Simulation summary

r2SCAN+SOC gives a two-dimensional crystal of InGeS3 a conduction band minimum below the vacuum level of 4.46 eV.
r2SCAN+U and HSE06 predicts that orthorhombic LaNiB3O7 (Cmme) has an εs of 11.8.
r2SCAN predicts that a (100) slab of tetragonal Ca2Al(SO4)2ClF2·4H2O (I4/m) (2 H (out of O2H2) termination above O, 2 O (out of O2H2) and 2 H, from the bulk band edges) has a conduction band minimum below the vacuum level of 1.42 eV.
r2SCAN gives tetragonal Ba4Fe2S4I5 (I4/m) (remark: the magnetic order is undecided) a magnetic moment of 0.00 Bohr magnetons per atom.
r2SCAN predicts that rhombohedral YMn3Al3GaO12 (R-3) (moments aligned in the same direction) has an atomic volume of 9.4 A^3/atom.
LDA gives Mg2Cd3ZnSe6 (C222) a hole conductivity effective mass (directional harmonic mean) of 0.244 m_0.
r2SCAN+U predicts that rhombohedral CaGaTi(PO4)3 (R3c) has a density of 3.24 g/cm^3 and an energy relative to competing phases of 1 meV per atom.
r2SCAN predicts that orthorhombic ordered Ta0.5Nb0.5Pd3 (Pmm2) has an ε1 at 633 nm of 9.9 and a dielectric loss factor ε″ at 633 nm wavelength of 31.
r2SCAN+rVV10 predicts that orthorhombic Sr2CaP2 (Cmc2_1) (remark: without LO-TO splitting) has a highest Γ-point phonon frequency of 306 1/cm.
r2SCAN+rVV10 gives monoclinic Ag2TeSe2 (C2/m) a second-largest principal plasma energy ħω_p as a fraction of the largest of 0.88, a solar absorption efficiency of a flat surface of 57 %, a light transmittance τv of a layer of thickness 200 nm under daylight illumination of 0.00 %, a localized surface plasmon resonance quality factor −ε1/ε2 at 555 nm of 0.00, a reflectance (555 nm) of 46 % and a polarization-dependent reflectance difference (555 nm) of 39 points.
HSE03 gives tetragonal MnIn2 (P4/mmm) a density of states within about 0.4 eV of the Fermi energy of 0.401 states/eV per atom, a DOS spin polarization near EF of -15.26 %, a highest Γ-point phonon frequency of the simulation cell of 205.7 1/cm and a maximum local spin moment of 4.227 μB.
HSE06 + SOC predicts that valence-band holes in monoclinic GaH2P3O10·2H2O (P2/c) (remark: The holes are so heavy that they may hop rather than move in bands, which the calculation assumes) has a max. power factor/τ (T = 300 K) of 6.7 ×10¹⁰ W/(m K² s).
r2SCAN with HSE06 band edges gives the TaAl3–c-BN(110) interface (remark: this method failed its lab check) a φBn of 2.73 eV and a φBp of 3.05 eV.
r2SCAN gives HfNb2O5 (Immm) a ΔEf of -2.71 eV/atom.
r2SCAN predicts that shannonite (dilead oxycarbonate) has a k²_max (thickness-shear mode) of 0.3 %, a max. e31,f (clamped film) of 0.14 C/m2 and a maximum piezoelectric energy-harvesting figure of merit (FOM) of 0.1 GPa.
r2SCAN+rVV10 gives KBrO3(11-20) [R3m] on top of CaCd2P2(0001) [P-3m1] an ideal work of separation (W_sep) of 0.39 J m-2, a minimum distance across the interface d_min of 2.38 Å and a dipole-induced potential shift at the interface of -0.69 eV.
r2SCAN gives cubic TaMnRuIr (F-43m) a magnetic moment of 1.22 Bohr magnetons per atom.
r2SCAN+U gives monoclinic sodium iron double tungstate (P2/c) a 11 component of the elastic stiffness tensor in Voigt notation of 138 GPa, a 12 component of the elastic stiffness tensor in Voigt notation of 60.2 GPa, a 13 component of the elastic stiffness tensor in Voigt notation of 67.5 GPa, a 22 component of the elastic stiffness tensor in Voigt notation of 158 GPa, a 23 component of the elastic stiffness tensor in Voigt notation of 69.7 GPa and a 33 component of the elastic stiffness tensor in Voigt notation of 236 GPa.
r2SCAN+rVV10 gives a (01-15) slab of rhombohedral AgRhS2 (R-3m) a surface energy σ of 0.92 J m-2.
r2SCAN with HSE06 band edges gives Ga on P's site in wurtzite GaP (P63mc) a ZPL position for hole capture by a center of charge -2 of 1.19 eV, a lattice relaxation energy for hole capture by the -2 charge state of 0.21 eV, an average vibrational quantum for hole capture by a center of charge -2 of 29 meV, a lower bound on the Huang–Rhys factor S for hole capture in charge state -2 of 7.4, a classical barrier height Eb for nonradiative h⁺ capture at q = -2 of 1.12 eV and an emission peak energy for radiative hole capture in charge state -2 of 0.98 eV.
r2SCAN+rVV10 predicts that a (11-20) slab of hexagonal Rb6HgSe4 (P6_3mc) (Rb termination above RbSe) has a surface energy σ of 0.31 J m-2.
r2SCAN gives tetragonal Pd2PtZn5 (I4/mmm) an average QTAIM charge of Pd of -0.48 e, an average QTAIM charge of Pt of -1.08 e and an average QTAIM charge of Zn of 0.41 e.
MVS predicts that cubic Rb4HCl3 (Pm-3m) has a CBM effective mass of 0.80 m_0.
PBEsol predicts that hexagonal HfPtGe (P-62m) has a density of states within about 0.2 eV of the Fermi energy of 0.375 states/eV per atom.
r2SCAN+U predicts that monoclinic MnSnGeO5 (C2/c) has an effective mass mn* for electrons 17° away from the a axis of 0.33 m_0 and an electron mass transverse to that direction of 0.32 m_0.
r2SCAN predicts that trigonal SrAlRuO6 (P312) has a compression modulus of 101 GPa.
r2SCAN gives Sn substituting for As (site 1 of 3) in GaAlBAs3 (Cm) (1 in 18) (remark: doubtful) a net spin magnetic moment per cell of 0.333 μB and a maximum local spin moment of 0.030 μB.
rev-vdW-DF2 gives Ho2CCl2 (P-3m1) an atomic volume of 21.3 A^3/atom.
r2SCAN predicts that SrNi2Zn2 (I4/mmm) has a DOS at the Fermi level of 0.47 per eV per atom.
r2SCAN predicts that tetragonal Sr2CuO4 (I4/mmm) (under 16 GPa pressure) has a lowest ω_opt(Γ) (< 0 if imaginary) of 146.9 1/cm.
AMSET without the carriers' screening of phonons (r2SCAN's bands fitted to HSE06's, with spin-orbit coupling) gives arsenopyrite-type FeAsTe a POP share of the total electron scattering rate at room temperature (pure crystal) of 81 %, an n-type power factor anisotropy at room temperature (AMSET, best-axis peak over worst-axis value at the same doping) of 4.9, a maximum n-type power factor along the best axis at room temperature (AMSET) of 101.4 μW/(cm K²), an electrical conductivity σ calculated with AMSET for 10¹⁹ cm⁻³ electron doping at room temperature of 51 S/cm and an AMSET carrier mobility at an n-type doping level of 10¹⁹ cm⁻³ and T = 300 K of 32 cm²/Vs.
r2SCAN+rVV10 gives Rb3Ac2NpS6 (C2/m) a DOS effective mass md* of the conduction band of 1.2 m_0, a 300 K effective density of conduction-band states NC of 3.1e+19 cm^-3, an energy separation to the next conduction band of the same spin of 0.01 eV, a hole mass of 34 m_0, a mh* (DOS) of 13 m_0 and an effective density of states at the valence band edge at room temperature of 1.2e+21 cm^-3.